DFT results

DFT-PBEsol run on hexagonal ordered Mo0.75W0.25N (P-6m2), uniaxial strain ∥ [11-20]: +0.8% finished: V/N = 10 Å³/atom
DFT-r2SCAN run on MgZrWO6 (P42nm) finished: computed energy band gap = 2.9 eV
PBEsol+D3(BJ) run on trigonal In3AsSb2 (P-3m1), P-3m1 ordered phase, 33% dissimilar pairs finished: computed energy band gap = 0.0 eV
r2SCAN+rVV10 run on monoclinic C15H20O4 (P21) finished: distance to the convex hull = 131 meV/atom, energy of cohesion = 4.75 eV atom⁻¹, D_calc = 1.33 g/cm³